Computed values

According to r²SCAN, Mg3Ag4 [I4/mmm] has a mean imaginary part of the interband dielectric function from 800 to 2500 nm of 22.